Q: What does r²SCAN give for Sc3Al5O12 in Ia-3d?
A: The four-phonon contribution to the total scattering rate of heat-carrying phonons at 300 K (BTE, r2SCAN) is 5.0 % and the ratio of lattice thermal conductivity to coefficient of linear thermal expansion at 300 K (r2SCAN) is 0.62 MW/m.

Q: What does r²SCAN give for Ti2GaC MAX phase (temperature: 300)?
A: The four-phonon contribution to the total scattering rate of heat-carrying phonons at 300 K (BTE, r2SCAN) is 8.1 % and the Λ50 at 300 K (phonon BTE, r2SCAN) is 48.3 nm.